Na2PaUO6 (space group No. 14) by r2SCAN → energy separation to the next valence band of the same spin 0.00 eV, absolute energy difference between the majority- and minority-spin VBMs 1.76 eV
Ba2CuUO6 (space group I4/mmm) by r2SCAN → energy separation to the next valence band of the same spin 0.02 eV